First-principles data

r2SCAN predicts that Li$_7$TaO$_6$ [R3] has a constant-volume temperature coefficient of the bandgap at 300 K of -0.72 meV/K, a band gap ZPR at fixed lattice parameters of -853 meV and an explicit electron-phonon contribution to the E$_g$ shift at 300 K (zero-point plus thermal) of -962 meV. r2SCAN predicts that MgO$_2$ (magnesium peroxide) [Pa$\bar{3}$] (remark: The zero-point shift is larger than 1.5 eV, far beyond any that we have tested, so it's doubtful) has a temperature coefficient of the band gap at 300 K of -1.27 meV/K, a zero-point renormalisation (ZPR) of E$_g$ of -1967 meV, a band gap renormalization at 300 K of -2110 meV, a ΔE$_g$ (0 K → 300 K) of -143 meV and a ⟨ε$_∞$⟩ of 2.80. r2SCAN gives calcite-type gallium borate a constant-volume temperature coefficient of the bandgap at 300 K of -0.78 meV/K, a band gap ZPR at fixed lattice parameters of -628 meV and an explicit electron-phonon contribution to the E$_g$ shift at 300 K (zero-point plus thermal) of -745 meV. r2SCAN predicts that PrCdSbO [P4/nmm] (remark: 4f levels left out) has a constant-volume temperature coefficient of the bandgap at 300 K of -0.26 meV/K, a band gap ZPR at fixed lattice parameters of -72 meV and an explicit electron-phonon contribution to the E$_g$ shift at 300 K (zero-point plus thermal) of -130 meV. r2SCAN predicts that InGaO$_3$ [R$\bar{3}$] has a temperature coefficient of the band gap at 300 K of -0.73 meV/K, a zero-point renormalisation (ZPR) of E$_g$ of -442 meV, a band gap renormalization at 300 K of -556 meV, a ΔE$_g$ (0 K → 300 K) of -114 meV and a ⟨ε$_∞$⟩ of 4.30.